DFT results

compound, space group, case, method, band gap by G0W0 from r2SCAN with spin-orbit coupling [eV], splitting of the conduction edge between the spins by G0W0 from r2SCAN with spin-orbit coupling [eV], margin from the conduction edge up to the lowest empty d level by G0W0 from r2SCAN with spin-orbit coupling [eV]
CaCu3Sn4O12, Im-3, start: r²SCAN, spin-polarised G₀W₀@r²SCAN (with r²SCAN+U's spin-orbit coupling added), 3.02, 0.09, 0.67